Simulation summary

Formula & Space group & Method & Remark & Result \\
\hline
Ir3Si(001) (I4/mcm) deposited on ZrN(100) (Fm-3m) & - & r2SCAN+rVV10 & - & interfacial work of separation 3.75 J/m2; shortest distance across the interface 2.72 Å; contact potential Vc 3.30 eV \\
NiMnSb(110) (F-43m) deposited on AgGaSe2(101) (I-42d) & - & r2SCAN+rVV10 & - & shortest distance across the interface 2.35 Å; potential step due to the interface dipole -0.23 eV \\
AlGeP & P3m1 & r2SCAN + SOC & The undoped crystal's own electrons and holes change the coefficient by 10 μV/K or more up to 10¹⁸ per cm³ at 900 K, and the second set's often at heavier doping and lower temperature too. Those values hang on the gap, and on giving electrons and holes the same relaxation time. r2SCAN usually makes a gap too narrow. HSE06 gives these bands a gap of 1.20 eV & intrinsic thermopower at 600 K with a scattering rate proportional to the density of states 424 μV/K; intrinsic thermopower at 900 K with a scattering rate proportional to the density of states 240 μV/K \\
tetragonal SmAuSb2 & P4/nmm & r2SCAN+rVV10 & - & real part of the relative permittivity at 633 nm 5.5; imaginary part of the dielectric constant at a wavelength of 633 nm 24 \\